Computed values

With r2SCAN+rVV10, we obtain for Sc1 Te2 (space group #71) a mean interband ε″ (800–2500 nm) of 11.

With r²SCAN, we obtain for C1 Ni1 Ru2 Sc1 (space group #123) a mean interband ε″ (800–2500 nm) of 25.